Calculated properties

## NbPdZn2 (space group P4/mmm)
r2SCAN results
perceptual lightness L*: 73
colour parameter a*: 11
color parameter b*: -2
C* value in CIELAB color space: 12

## monoclinic Mg2CuGa2 (space group C2/m)
r2SCAN results
perceptual lightness L*: 82
colour parameter a*: 2
color parameter b*: -9
C* value in CIELAB color space: 9

## trigonal Ti3PO2 (space group P-3m1)
r2SCAN results
perceptual lightness L*: 85
colour parameter a*: 0.00
color parameter b*: 8
C* value in CIELAB color space: 8

## tetragonal Y2ScAgC (space group P4/mmm)
r2SCAN results
perceptual lightness L*: 70
colour parameter a*: -3
color parameter b*: -3
C* value in CIELAB color space: 4

## monoclinic BaAg2Bi2O6 (space group C2/m)
r2SCAN results
perceptual lightness L*: 42
colour parameter a*: 0.00
color parameter b*: 1
C* value in CIELAB color space: 1

## tetragonal MgPd5Si (space group P4/mmm)
r2SCAN results
perceptual lightness L*: 80
colour parameter a*: 2
color parameter b*: -1
C* value in CIELAB color space: 2

## tetragonal Au2InGeTe4 (space group I-4)
r²SCAN+rVV10 results
perceptual lightness L*: 67
colour parameter a*: 3
color parameter b*: 1
C* value in CIELAB color space: 3

## cubic TiNiZn3 (space group Pm-3m)
r2SCAN results
perceptual lightness L*: 76
colour parameter a*: -5
color parameter b*: 5
C* value in CIELAB color space: 7

## monoclinic MgZr5N6 (space group C2/m)
r2SCAN results
perceptual lightness L*: 88
colour parameter a*: -9
color parameter b*: 52
C* value in CIELAB color space: 53

## tetragonal Ti2CrPtN (space group P4/mmm)
r2SCAN results
perceptual lightness L*: 76
colour parameter a*: -1
color parameter b*: 1
C* value in CIELAB color space: 1

## rhombohedral SrMgRhCu (space group R3m)
r2SCAN results
perceptual lightness L*: 77
colour parameter a*: -1
color parameter b*: 1
C* value in CIELAB color space: 2

## tetragonal La5IrSe4 (space group I4/mmm)
r²SCAN+rVV10 results
perceptual lightness L*: 57
colour parameter a*: -3
color parameter b*: 1
C* value in CIELAB color space: 3